formula	space group	system	functional	remark	result
Mo₂MnF₁₂(011) slab	No. 2	top layer F, then F and F, from the bulk band edges	r2SCAN+U+rVV10	-	surface electron affinity 6.42 eV
LaZr4S8	R-3m	-	r2SCAN meta-GGA	-	colour CIELAB (L*) 57; colour CIELAB (a*) -4; colour CIELAB (b*) -18; colour CIELAB (C*) 18
GaPt₂CaSi	No. 129	-	SCAN	-	volume 17.5 Å³ per atom
PtCu	C2	-2.4% biaxial strain in the (100) plane	EAM (force field)	-	volume 12.5 Å³ per atom
Co₂Sb₂O₅	No. 14	-	r2SCAN+U+rVV10	-	density 5.58 g/cm³; energy above competing phases 80 meV/atom
NbHf₂S₃Te₃	No. 156	-	LDA (VWN)	-	density of states within about 0.2 eV of the Fermi level 0.533 states/eV per atom
IrNb₂Ti	No. 40	-	r2SCAN meta-GGA	-	elastic constant (C44) 131 GPa; elastic constant (C55) 75.8 GPa; elastic constant (C66) 75.1 GPa
Sr₄SiSe₂	No. 122	-	r2SCAN meta-GGA	-	volume 31.1 Å³ per atom
GaCd₂AgSe₄	No. 6	Si incorporated on the Ga sublattice, 1 in 4	r2SCAN meta-GGA	-	substitution energy 1.59 eV
amorphous Hf₂₈.₆Ba₇.₁O₆₄.₃	-	-	r2SCAN+rVV10	a learned potential made the glass	Cahill-Pohl minimum thermal conductivity at 300 K 0.79 W/(m K); Cahill-Pohl minimum thermal conductivity at high temperature 0.85 W/(m K); longitudinal speed of sound 4.38 km/s; transverse speed of sound 2.28 km/s
Cu₂C₃S₃	No. 2	-	r2SCAN meta-GGA	-	highest mode slope 5.2 cm-1/GPa; highest mode Gruneisen parameter 0.16; least Gruneisen parameter of modes from 50 cm-1 -0.6; bulk modulus 46 GPa
UNI	No. 129	-	rVV10	-	largest spin moment on one atom 1.594 μB